## VIrO4 (Cmmm)
GGA-PBEsol results
net magnetization: 0.10 μ_B/atom

## Mg4Mn4Si3Ge (I4mm), +1.5% uniaxial strain along [110]
r²SCAN results
remark: not the ground state; doubtful: the cells may be in different spin or electronic states, so their differences needn't come from the stated change
net magnetization: 1.06 μ_B/atom

## Hf2O6Pd (#19)
r²SCAN results
net magnetization: 0.00 μ_B/atom

## CaMn2P2 (I4/mmm), +0.5% biaxial strain in the (001) plane
GGA-PBEsol results
net magnetization: 0.40 μ_B/atom

## F8Pu2Rb (#12)
r2SCAN+U results
net magnetization: 0.82 μ_B/atom

## Hf2S4Ti (#12)
r²SCAN results
net magnetization: 0.00 μ_B/atom

## Fe2Ge3Mo (#26)
r²SCAN results
net magnetization: 0.72 μ_B/atom

## Br6HgNpSr (#149)
r2SCAN+rVV10 results
net magnetization: 0.33 μ_B/atom

## CoNiTe2 (#115)
r2SCAN+rVV10 results
net magnetization: 0.00 μ_B/atom

## CsMnNa2O4 (#121)
r2SCAN+U results
net magnetization: 0.00 μ_B/atom

## GeN3Ti4 (#166)
r²SCAN results
net magnetization: 0.00 μ_B/atom

## MoO5Sc2 (#84)
r²SCAN results
net magnetization: 0.00 μ_B/atom

## C20H28CuNa2O26 (#12)
r2SCAN+rVV10 results
net magnetization: 0.01 μ_B/atom

## Ti4V3 (#11)
r²SCAN results
net magnetization: 0.00 μ_B/atom

## CoMgO6Te (#149)
r2SCAN+U results
net magnetization: 0.00 μ_B/atom

## MnPtSSe3 (#6), spins up-up-down
optB86b-vdW results
net magnetization: 0.15 μ_B/atom

## Bi2FeO6 (#58), at 5 GPa
r²SCAN results
net magnetization: 0.22 μ_B/atom

## GaMnNiPd (#119), +2% biaxial strain in the (001) plane
DFT-LDA results
net magnetization: 0.98 μ_B/atom

## F24Hg6InNaO4Si4 (#5)
HSEsol results
net magnetization: 0.00 μ_B/atom

## NaPuSn2Te4 (P2/m)
r2SCAN+rVV10 results
net magnetization: 0.00 μ_B/atom

## Cu2N4SiSn3 (#143)
r2SCAN+rVV10 results
net magnetization: 0.00 μ_B/atom

## CoPt (#164), on the lattice of CoNi
DFT-LDA results
net magnetization: 0.90 μ_B/atom
measured: unstrained CoPt (L1_0, P4/mmm): saturation moment per atom = 0.95 μB (sample only partially ordered, neutron diffraction)

## Al3Mn (#63)
r²SCAN results
net magnetization: 0.00 μ_B/atom

## AgBa5 (#12)
r²SCAN results
net magnetization: 0.00 μ_B/atom